DFT results

| Formula | Space group | System | Theory | Remark | Result |
|---|---|---|---|---|---|
| InAsSe | Pnma | - | HSE06 with spin-orbit coupling | - | theoretical band gap 1.2 eV |
| BaIn | Cmcm | - | DFT (r2SCAN) | - | wavelength at the reflectance minimum 650 nm; reflectivity at the dip 50 % |
| TbIr4B4 | P4_2/n | - | DFT (r2SCAN) | - | atomic volume 13 Å³ per atom |
| Cu2GaF6 | Pnnm | - | r²SCAN+U | - | Cu-site V_zz -11.2 ×10²¹ V/m²; η of the EFG at Cu 0.06; Cu quadrupolar coupling constant C_Q (absolute value) 59.7 MHz; Cu NQR frequency ν_NQR (highest line) 29.9 MHz; Ga-site V_zz 2.06 ×10²¹ V/m²; η of the EFG at Ga 0.18 |
| ZnSnF6 (zinc hexafluorostannate) | R-3 | tin-on-zinc antisite defect | r²SCAN with HSE06 band edges | further charges may be stable | ZPL (h⁺ capture at q = 0) 4.11 eV; lattice relaxation energy for hole capture by the 0 charge state 1.65 eV; mean phonon energy ħω for hole capture at q = 0 53 meV; S (Huang–Rhys, lower bound) for h⁺ capture at q = 0 31.2; classical barrier for nonradiative hole capture in charge state 0 0.92 eV; peak photon energy emitted if hole capture by the 0 charge state is radiative 2.47 eV |
| Nb2C | P-3m1 | - | DFT (r2SCAN) | - | plasma frequency 3.1 eV; rms Fermi velocity √⟨v_F²⟩ 0.47 ×10⁶ m/s; total density of states at E_F (spin up + spin down) 0.24 per eV per atom; λ_e-ph 0.21; electron-phonon coupling parameter for transport 0.21; phonon energy at which the cumulative transport electron-phonon coupling reaches half its total 24 meV |
| NiHfSe4 | P2_1/m | - | r²SCAN+rVV10 | - | density 6.91 g/cm3; ΔE vs. competing phases 117 meV atom⁻¹; cohesive energy of the solid 4.56 eV/atom; density of states at the Fermi level 0.23 per eV per atom |
| Ru2Si on ZnO(0001) | - | - | DFT (r2SCAN) | - | interfacial energy per unit area (γ_int) 1.48 J m⁻² |
| VO2 | P21/c | - | r²SCAN+U | - | m* of holes at 19° from the c-axis 2.1 m_0; b-axis hole effective mass 2.6 m_0; effective mass of holes at 19° to the bc-plane normal 2.8 m_0 |
| In2F3 | C2/m | (010)-oriented surface, film thickness 8.6 Å | hybrid DFT (HSE06) | - | surface EA 3.3 eV |
| B2 MgAu | Pm-3m | - | PBEsol + SOC | - | rms Fermi velocity √⟨v_F²⟩ 1.31 ×10⁶ m/s; ω_log 7.3 meV; λ-weighted rms phonon frequency √⟨ω²⟩ 13 meV; Eliashberg function moment 2∫ω α²F(ω) dω 69 meV²; phonon energy at 50% of the integrated e-ph coupling strength λ 6.5 meV; maximum phonon energy 34 meV |
| Sc2BC2 | I4/mmm | - | DFT (r2SCAN) | - | rigidity modulus 78 GPa; elastic modulus (E) 199 GPa |
| GaMoO4F | P4/nmm | holes | HSE06 + SOC | - | (PF/τ)_max (300 K, abs(S) ≥ 100 μV/K) 6.4 ×10¹⁰ W/(m K² s) |
| ZnCo2S4 | Fd-3m | (110) surface, no spin | DFT (r2SCAN) | may be polar | surface energy σ 1.1 J m⁻² |
| Ba2SrAs4 | Fdd2 | oxygen at the arsenic position, on the 16b lattice site at 0.09, 0.33, 1.0 | r²SCAN+rVV10 with HSE06 band edges | further charges may be stable | ZPL (h⁺ capture at q = -1) 0.60 eV; lattice relaxation energy for hole capture by the -1 charge state 0.28 eV; classical barrier for nonradiative hole capture in charge state -1 0.09 eV; peak photon energy emitted if hole capture by the -1 charge state is radiative 0.32 eV |
| Gd2CCl | R-3m | - | DFT (PBEsol) | - | EPC constant λ for minority-spin electrons 0.27; spin-resolved λ_tr for the minority channel 0.29 |
| NiGeO3 | R-3 | - | Boltzmann equation in the hybrid HSE06 | without scattering by spins | max/min LTC anisotropy at 300 K (DFT-HSE06 + BTE) 1.13; min. principal κ_L (300 K, BTE, HSE06) 15.58 W/m·K; mean phonon thermal conductivity at 300 K from Boltzmann transport with the HSE06 hybrid functional 16.98 W/m·K; directionally averaged HSE06 κ_L at 300 K with 20 nm grains 5.4 W/m·K |
| PtTeSe on WSi2N4 | - | - | r²SCAN+rVV10 with HSE06 band edges | this method failed a lab check: barrier for holes | VBO (WSi2N4 relative to PtTeSe) -0.089 eV |
| ZrSe3 | P21/m | holes | HSE06 + SOC | - | Seebeck coefficient at 300 K and a carrier concentration of 1e+18 cm⁻³ 500 μV K⁻¹; Seebeck coefficient at 300 K and a carrier concentration of 1e+19 cm⁻³ 306 μV K⁻¹; Seebeck coefficient at 300 K and a carrier concentration of 1e+20 cm⁻³ 133 μV K⁻¹; Seebeck coefficient at 300 K and a carrier concentration of 1e+21 cm⁻³ 37 μV K⁻¹ |
| MgGe5 | P-62m | - | DFT (r2SCAN) | - | D(E) averaged from about 0.2 eV below to about 0.2 eV above E_F 0.415 states/eV per atom |
| alpha-BiB3O6 | C2 | holes | HSE06 + SOC | - | maximum S²σ/τ at 300 K 8.9 ×10¹⁰ W/(m K² s); maximum S²σ/τ at 600 K 18 ×10¹⁰ W/(m K² s); maximum S²σ/τ at 900 K 27 ×10¹⁰ W/(m K² s) |
| Ac6MnGe2S14 | P3 | - | r²SCAN+rVV10 | - | Mn-site V_zz 0.26 ×10²¹ V/m²; η of the EFG at Mn 0.00; Mn quadrupolar coupling constant C_Q (absolute value) 2.09 MHz; Mn NQR frequency ν_NQR (highest line) 0.626 MHz |
| HfRhGa4 | Cmcm | - | DFT (r2SCAN) | - | average Bader volume of Hf 15.6 Å³; average Bader volume of Rh 18.9 Å³; average Bader volume of Ga 16.1 Å³ |
| LiSeSbS | Pm | in the LiSeAsS lattice | hybrid DFT (HSE06) | - | wavenumber of the lowest-lying optical phonon at the Brillouin zone centre (negative if imaginary) 97.32 cm⁻¹ |